Calculated properties

We ran PET-MAD-S 1.6 (machine-learned potential) on SiGe (Ama2) and found that its unit cell volume is 342.4 Å³ and its number of formula units Z is 8.
When WTeO5 (P2_1) is calculated with r2SCAN+rVV10, the conventional cell volume is 201.7 Å³ and the number of formula units Z is 2.
When Sn2S3Se (Cm) is calculated with rev-vdW-DF2 (remark: doubtful: it relaxed to a cell whose proportions differ from the given one's by over 8%), the cell volume V is 286.5 Å³ and the number of formula units Z is 2.
When rutile OsO2 is calculated with vdW-DF3-opt2, the volume of the unit cell (6 atoms) is 64.26 Å³.
We ran r2SCAN on Y5PdIn2 (Pbam) and found that its unit cell volume is 439.7 Å³, its number of atoms in the cell is 16 and its volume per atom is 27.48 Å³.
When Cu2ZnSiSe2S2 (C2) is calculated with r2SCAN+rVV10, the volume of the conventional unit cell is 307.0 Å³ and the number of formula units Z is 2.
We ran PBEsol on AgCu2Al (P4/mmm) and found that its volume of the unit cell is 53.84 Å³ and its number of atoms in the cell is 4.
When CrWSi4 (Cmmm) is calculated with PET-OMat-S (machine-learned potential), the conventional cell volume is 155.1 Å³, the number of atoms in the cell is 12 and the volume per atom is 12.92 Å³.
When γ-WAg2O4 is calculated with r2SCAN, the cell volume is 816.5 Å³ and the number of atoms in the cell is 56.
When EuGaBi4 (Pnma) is calculated with PBE+U, the conventional cell volume is 803.8 Å³ and the number of formula units Z is 4.
When stannite-type ZnCu2GeSe4 is calculated with optB88-vdW, the volume of the conventional unit cell is 368.7 Å³ and the number of atoms in the cell is 16.
We ran PET-MAD-S 1.6 (machine-learned potential) on Ni2AuBi (Fm-3m) and found that its volume of the conventional unit cell is 252.3 Å³, its number of atoms in the cell is 16 and its volume per atom is 15.77 Å³.
When Rh2CoSi (I4/mmm) is calculated with PBEsol, the unit-cell volume (8 atoms) is 98.41 Å³.
When SnO2 (Pbca) is calculated with CAM-B3LYP, the cell volume (Z = 8) is 271.0 Å³.
When Sn2CN4 (Aea2) is calculated with PBEsol, the unit cell volume (28 atoms) is 532.5 Å³ and the volume per atom is 19.02 Å³.
When MoLi2F4 (C2/m) is calculated with r2SCAN+U, the volume of the unit cell is 404.9 Å³ and the number of atoms in the cell is 28.